r2SCAN+U predicts that Sr₂VO₄ (space group P2₁/c, #14) has a main component V_zz of the EFG tensor at V of -4.92 ×10²¹ V/m², an asymmetry parameter of the electric field gradient at V of 0.07, a V NQCC (absolute value) of 6.18 MHz and a highest pure quadrupole resonance frequency of vanadium of 1.32 MHz.
r2SCAN gives a Zn_Ge center (next to 4 Ge, 1 Nb, 5 Si and 4 Ti) in Ti₃NbGe₅Si₃ (space group P2, #3) (1-in-15 replacement) a cell length a of 4.940 Å, a b of 8.492 Å, a lattice parameter c of 5.006 Å, an average nearest-neighbor distance at the 14-coordinate dopant site of 2.870 Å and a volume change per atom of 0.051 %.